r2SCAN predicts that tantalum dihydride (TaH2) [Fm-3m] has a unit cell volume of 91.80 Å³ and a number of atoms in the cell of 12. r2SCAN predicts that Al3Ti2 [Fdd2] has a unit cell volume of 640.3 Å³ and a number of atoms in the cell of 40.